First-principles data

Task: estimate the HSE12s+SOC result for rhombohedral Ba1 Cu1 Ir2 (R3m, #160) (-3.6% biaxial strain parallel to (0001)).
Answer: average volume per atom 21 Å3/atom

Q: What does r2SCAN give for SrPdSn2 (R-3m)?
A: The L* (CIELAB colour) is 74, the redness (a*) is -2, the color parameter b* is 7 and the CIELAB chroma C* is 8.

Task: estimate the r²SCAN with HSE06 band edges result for Cl on O's site in Y3CuO6 (P-1) (site 2i at 0.15 0.29 0.39).
Answer: (0/+) CTL above the VBM 1.35 eV and (0/+) CTL below the CBM 0.90 eV

Task: estimate the HSE06 result for tetragonal Ba2 Ir1 K1 O4 (I4/mmm, #139).
Answer: calculated E_g^dir 2.02 eV